Computed values

At the r²SCAN level, Ta3ZnC2 (space group P63/mmc, hexagonal) shows a resistivity times mean free path along worst axis of 26.3 ×10⁻¹⁶ Ω m².
According to r2SCAN+rVV10, Sb3Te (space group Pmm2) has a resistivity times mean free path along worst axis of 13.6 ×10⁻¹⁶ Ω m².
According to r²SCAN, CaNiGeSi2 (space group I4mm, tetragonal) has a resistivity times mean free path along worst axis of 20.8 ×10⁻¹⁶ Ω m².
At the r²SCAN level, La6Ga2Ge (space group Immm, orthorhombic) shows a resistivity times mean free path along worst axis of 46.0 ×10⁻¹⁶ Ω m² and a spin polarisation of current of 10 %.
At the r²SCAN level, BaNi3Sn2 (space group P63/mmc, hexagonal) shows a resistivity times mean free path along worst axis of 34.0 ×10⁻¹⁶ Ω m².